[r2SCAN+rVV10 shifted to the HSE06 gap] C24H30CdN4O10S2 in C2, #5: refractive index at 47° from [001] at a wavelength of 589 nm = 1.61, b-axis refractive index at 589 nm = 1.77, RI at 589 nm (vibration direction 15° from a) = 1.80
[r2SCAN+rVV10 shifted to the HSE06 gap] Li2CaThTe4 in P2/m, #10: RI at 589 nm (vibration direction 52° from a) = 3.03, refractive index at 32° from [001] at a wavelength of 589 nm = 3.14, b-axis refractive index at 589 nm = 3.15
[r2SCAN+rVV10 shifted to the HSE06 gap] BaAsN in P-6m2: refractive index at 589 nm (E ⊥ c) = 2.33, index of refraction along c at a wavelength of 589 nm = 1.97
[r2SCAN+rVV10 shifted to the HSE06 gap] C17H15NO4S in P-1: refractive index at 20° from [001] at a wavelength of 589 nm = 1.72, RI at 589 nm (vibration direction 35° from a) = 1.81, principal refractive index at 589 nm (55° from b) = 1.98
[r2SCAN+rVV10 shifted to the HSE06 gap] KTl2InBr6 in R-3, #148: refractive index at 589 nm (E ⊥ c) = 2.01, index of refraction along c at a wavelength of 589 nm = 1.99
[r2SCAN+rVV10 shifted to the HSE06 gap] SrZnSbI in R-3m, #166: refractive index at 589 nm (E ⊥ c) = 3.11, index of refraction along c at a wavelength of 589 nm = 2.90
[r2SCAN shifted to the HSE06 gap] GeF3 in P42/mcm, #132: refractive index at 589 nm (E ⊥ c) = 1.70, index of refraction along c at a wavelength of 589 nm = 1.69
[r2SCAN+rVV10 shifted to the HSE06 gap] C12H14N2O4S in Pc: b-axis refractive index at 589 nm = 1.80, RI (589 nm, ⊥ bc plane) = 1.83, index of refraction along c at a wavelength of 589 nm = 1.91
[r2SCAN+rVV10 shifted to the HSE06 gap] CaBi3O4Br3 in I4mm, #107: refractive index at 589 nm (E ⊥ c) = 2.53, index of refraction along c at a wavelength of 589 nm = 2.41
[r2SCAN shifted to the HSE06 gap with spin–orbit coupling] LaHAt2 in P63/mmc, #194: refractive index at 589 nm (E ⊥ c) = 2.61, index of refraction along c at a wavelength of 589 nm = 2.62
[r2SCAN+rVV10 shifted to the HSE06 gap] Li2TlYBr6 in R3, #146: refractive index at 589 nm (E ⊥ c) = 1.99, index of refraction along c at a wavelength of 589 nm = 1.96
[r2SCAN+U shifted to the HSE06 gap] Co2HAsO6 in P1, #1: principal refractive index at 589 nm (54° from b) = 2.32, RI at 589 nm (vibration direction 45° from a) = 2.37, refractive index at 36° from [001] at a wavelength of 589 nm = 2.66
[r2SCAN+rVV10 shifted to the HSE06 gap] HgCdTe2 in I-42d: refractive index at 589 nm (E ⊥ c) = 3.40, index of refraction along c at a wavelength of 589 nm = 3.39
[r2SCAN+rVV10 shifted to the HSE06 gap] MgSe2O6F2 in P-3, #147: refractive index at 589 nm (E ⊥ c) = 1.67, index of refraction along c at a wavelength of 589 nm = 1.55
[r2SCAN shifted to the HSE06 gap] Sr5AgO6 in C2/m, #12: refractive index at 34° from [001] at a wavelength of 589 nm = 1.93, b-axis refractive index at 589 nm = 3.70, RI at 589 nm (vibration direction 56° from a) = 3.74
[r2SCAN shifted to the HSE06 gap with spin–orbit coupling] TlH4Cl in C2/m, #12: refractive index at 589 nm nearly parallel to a* = 1.71, b-axis refractive index at 589 nm = 2.01, refractive index at 7° from [001] at a wavelength of 589 nm = 2.05